DFT results

Formula, Space group, Theory, Remark, Result
Pt5LiAg2, Fmmm, r²SCAN, -, conventional cell volume (32 atoms) 487.7 Å³; volume per atom 15.24 Å³
stishovite (SiO2), -, SevenNet-0 (machine-learned potential), -, conventional cell volume 48.21 Å³; number of atoms in the cell 6
BaBiO2I, I4mm, PET-OMat-S (machine-learned potential), -, conventional cell volume (Z = 2) 255.6 Å³; volume per atom 25.56 Å³
Mg2CdAu3Zn2, Immm, GGA-PBEsol, -, conventional cell volume (Z = 2) 270.1 Å³
Li2Be2AsSb, P-6m2, SCAN, -, conventional cell volume 105.3 Å³; number of formula units Z 1; volume per atom 17.55 Å³
BaGd2Se3, P-3m1, GGA-PBEsol, not the ground state, conventional cell volume 161.2 Å³; number of formula units Z 1
Cu2O, P4_2/mnm, GGA-PBEsol, -, conventional cell volume 66.12 Å³; number of formula units Z 2; volume per atom 11.02 Å³
RbLiCd3O4, Cm, HSE, -, conventional cell volume 280.7 Å³; number of formula units Z 2
LaCuZnGe2, I-4m2, SevenNet-l3i5 (machine-learned potential), -, conventional cell volume (10 atoms) 192.2 Å³
K6Na2OSe, Fm-3m, r²SCAN, -, conventional cell volume 1687 Å³; number of formula units Z 4
LaInO3, P3m1, DFT-LDA, -, conventional cell volume (Z = 1) 69.24 Å³
MgPbF6, R-3, GGA-PBEsol, -, "conventional cell volume (hexagonal axes, Z = 3) 344.0 Å³; volume per atom 14.33 Å³"
ZrCuCd, P4/nmm, r²SCAN, -, conventional cell volume 109.1 Å³; number of atoms in the cell 6
CuPbP2, I-42d, PET-OMat-S (machine-learned potential), -, conventional cell volume 365.5 Å³; number of formula units Z 4
AgInSSe, I212121, GGA-PBEsol, -, conventional cell volume (16 atoms) 407.2 Å³; volume per atom 25.45 Å³
KCr3O2N2, R-3m, r²SCAN, -, conventional cell volume (hexagonal axes) 249.4 Å³; number of atoms in the cell 24
SiC, P6_3/mmc, GFN1-xTB (tight binding), -, conventional cell volume 38.25 Å³; number of atoms in the cell 4
Na2LiCuTe2, P-4m2, HSEsol, -, conventional cell volume (Z = 1) 137.6 Å³
ScB2N3, Amm2, HSE, -, conventional cell volume (Z = 4) 247.5 Å³; volume per atom 10.31 Å³
TiSSe, Cm, GGA-PBEsol, -, conventional cell volume 476.1 Å³; number of atoms in the cell 24
Ti3Cu, Pm-3m, SevenNet-0 (machine-learned potential), -, conventional cell volume (Z = 1) 62.70 Å³; volume per atom 15.67 Å³
MgIr7, Fm-3m, r²SCAN, -, conventional cell volume 456.0 Å³; number of formula units Z 4
ErV2Al20, Fd-3m, r²SCAN, -, conventional cell volume 2972 Å³; number of formula units Z 8
TaNbMo2B4, Amm2, r²SCAN, -, conventional cell volume (16 atoms) 172.6 Å³; volume per atom 10.79 Å³
TiAlGe, P-62m, rSCAN, -, conventional cell volume (9 atoms) 141.9 Å³; volume per atom 15.76 Å³
PtPd2In3, P4/mmm, HSEsol+SOC, -, conventional cell volume (6 atoms) 102.0 Å³
Sr3GeSe, P3m1, MACE-MPA-0 (machine-learned potential), -, conventional cell volume 180.0 Å³; number of atoms in the cell 5
Al4GaN5, R3m, PET-MAD-S 1.6 (machine-learned potential), -, conventional cell volume (hexagonal axes) 318.9 Å³; number of formula units Z 3
CsCuCl3, R-3, r²SCAN+rVV10, -, "conventional cell volume (hexagonal axes, 90 atoms) 3503 Å³"
ZrNbN2, P6_3/mmc, r²SCAN, -, conventional cell volume (8 atoms) 90.56 Å³
RbCoC4O4, I-4, GGA-PBEsol, -, conventional cell volume 356.8 Å³; number of atoms in the cell 20; volume per atom 17.84 Å³
NaLaTiTaO6, F-43m, GGA-PBEsol, -, conventional cell volume (Z = 4) 485.2 Å³